crystal  space group  system  theory  remark  result
Nb2Mn3Be  P63/mmc  -  r2SCAN  -  energy of formation -0.1 eV per atom
Gd2AlSiI2  P3m1  -  r2SCAN+rVV10  -  states at Fermi level with spin-orbit coupling 0.24 per eV per atom
WMo3N4  C2/m  +2% strain applied along the [001] axis  r2SCAN  -  volume 10 Å³ per atom
NaIrIO6  P312  -  r2SCAN  -  mean electron mass 7.40 electron masses
La2CuN3  Immm  -  r2SCAN  -  density 7.056 g/cm³; mean distance to the nearest neighbour 2.138 Å; lattice constant a 3.647 Å; lattice constant b 3.925 Å; lattice constant c 12.61 Å; mean distance from the Cu site to its 4 nearest neighbours 1.973 Å
Y2Pt4In3Si  P-4m2  -  r2SCAN  -  resistivity times mean free path along worst axis 62.8 ×10⁻¹⁶ Ω m²
VAsTe  Immm  -  r2SCAN  -  mean Bader charge (V) 1.14 e; mean Bader charge (As) -0.61 e; mean Bader charge (Te) -0.54 e
Cu3Au13  Amm2  -  Meep, on r2SCAN  -  wire grid's extinction ratio at 193 nm 18.5 dB; wire grid's transmittance at 193 nm 27 %
BaCu2P2S6  P-1  holes  HSE06 + spin-orbit coupling  -  Seebeck coefficient at 300 K (doping 1e+18 per cm³) 586 μV/K; Seebeck coefficient at 300 K (doping 1e+19 per cm³) 390 μV/K; Seebeck coefficient at 300 K (doping 1e+20 per cm³) 214 μV/K; Seebeck coefficient at 300 K (doping 1e+21 per cm³) 92 μV/K
Y3NS2  P-3m1  -  r2SCAN  -  bulk modulus 115 GPa
Re4As6Se3  R3m  -  r2SCAN  -  volume 19 Å³ per atom
Ba4IrAuBr2  P2/m  -  HSE06  -  computed band gap 0.0 eV
LaSc0.125Ti0.875O3  Pnma  random alloy  HSE06  -  computed band gap 1.9 eV
Ca5Rh3  P63/mcm  -  r2SCAN  -  states at the Fermi level per eV per atom of its element (Ca 3d) 0.25; states at the Fermi level per eV per atom of its element (Rh 4d) 0.33
Al2VF9  P-3m1  -  r2SCAN+U  -  energy above hull 22 meV/atom; density 3.04 g/cm³
LiCuAl2Te4  I-42m  -  optB86b-vdW  -  net moment 0.0 μB per atom
LaPd3Si  P4mm  -  r2SCAN  -  colour CIELAB (L*) 75; colour CIELAB (a*) 6; colour CIELAB (b*) 3; colour CIELAB (C*) 6
Cs3Rb2I5  C2/m  -  r2SCAN+rVV10 shifted to the HSE06 gap  -  onset of direct absorption at 1 per μm 4.96 eV; computed onset above band gap 0.02 eV; onset of direct absorption at 10 per μm 5.48 eV; direct absorption at 589 nm 0.00 per μm; efficiency of an ideal solar cell 0.5 μm thick by direct absorption 0.0 %
Cu2HgSnS2Te2  Fmm2  -  PET-MAD-S 1.6 (machine-learned potential)  -  shear modulus (Hill average) 12.30 GPa; Young's modulus (Hill average) 34.37 GPa; Poisson's ratio (Hill average) 0.397; longitudinal speed of sound in a polycrystal 3.409 km/s; transverse speed of sound in a polycrystal 1.408 km/s; elastic Debye temperature 160.9 K
RbMnI2Cl  P4/mmm  -  r2SCAN+U+rVV10  -  volume 34 Å³ per atom
hexagonal TiB2(0001) with a cubic Na(110) overlayer, fit 4  -  -  r2SCAN+rVV10  -  work of separation 2.33 J/m²; shortest distance across 2.55 Å; contact potential -3.33 eV
Sr2Cu3AgTe4  C222  -  HSE06  -  volume 26 Å³ per atom
CuHg2InSe4  Cm  (001) surface, ending in half a plane of Cu over Se and, on the other side, ending in half a plane of Cu over Hg  r2SCAN+rVV10  -  mean surface energy 0.41 J/m²; mean tensile surface stress averaged over directions 0.0 N/m
BaSr4Au2O8  I4/mmm  K incorporated on the Ba sublattice  r2SCAN with HSE06 band edges  further charges may be stable  unpaired electrons (charge 0) 1; unpaired electrons (charge -1) 0.00